DFT results

Within HSE06+D3, BaSi4H2 in P-3m1 is found to have a volume of 18.9 Å³ per atom.
Within HSE06, SnSi₅Ge₆ in P3m1, No. 156 ((0001) in-plane biaxial strain of +3%) is found to have a computed energy band gap of 0.00 eV.
Within r2SCAN, NbO-type tungsten mononitride is found to have a formation energy of -0.48 eV atom⁻¹. In experiments on WN (phase not stated), the formation enthalpy is -24 kJ/mol.
Pb2ThSe4 in I-42d was studied in r2SCAN+rVV10, where its net magnetization equals 0.00 Bohr magnetons per atom.
Within r2SCAN with independent particles and HSE06's gap, at 589 nm, Hg₃Ge₃Si₅O₁₇ in C2, No. 5 is found to have a birefringence at 589 nm (if below the direct band gap) of 0.608 and a real part of the refractive index at 589 nm (provided the direct gap exceeds the photon energy) of 2.04.
InSnF5 in P4 was studied in r2SCAN+rVV10, where its volume equals 17.4 Å³ per atom.
hcp magnesium in P6₃/mmc, No. 194 (external pressure of 8 GPa) was studied in PBEsol, where its room-temperature resistivity equals 2.9 μΩ·cm. As measured, Mg (hcp, P63/mmc) at ambient pressure has a resistivity of 4.4 μΩ cm.
Within r2SCAN+rVV10, lithium digermanate (Li₂Ge₂O₅) in Ccc2, No. 37 is found to have a shear modulus G of 38 GPa and a Young's modulus of 96 GPa.